Simulation summary

## Pb3 Pt1 S7 Te1 (R3m)
rev-vdW-DF2 results
cell volume V (hexagonal axes): 965.0 Å³
number of formula units Z: 3

## ZnAlSbTe (R3m)
r²SCAN results
cell volume V (hexagonal axes, 12 atoms): 348.7 Å³

## Ir1 Pt10 Rh1 (C2/m)
r²SCAN results
cell volume V (24 atoms): 361.6 Å³

## Mo1 Nb1 (Pm-3m)
AM05 results
cell volume V: 32.70 Å³
number of formula units Z: 1

## Ni5CuZn6 (Cmmm)
r²SCAN results
cell volume V (Z = 2): 281.0 Å³

## La4 Ru1 (Pbcm)
r²SCAN results
cell volume V (20 atoms): 664.8 Å³

## As1 Ga1 In1 N1 (R3m)
r2SCAN+D3(BJ) results
cell volume V (hexagonal axes): 451.9 Å³
number of formula units Z: 6

## Ag1 Cl7 Rb2 (I4/mmm)
GGA-PBEsol results
cell volume V (20 atoms): 573.3 Å³

## As1 K1 S2 (Cc)
r²SCAN results
cell volume V (Z = 4): 473.4 Å³

## Bi1 Cu2 V1 (P-3)
r2SCAN+rVV10 results
cell volume V: 1286 Å³
number of formula units Z: 18

## marcasite FeS2 (Pnnm)
DFT-LDA results
cell volume V: 76.80 Å³
number of atoms in the cell: 6
volume per atom: 12.80 Å³

## B3N2As (I-4m2)
GGA-PBEsol results
cell volume V: 97.13 Å³
number of atoms in the cell: 12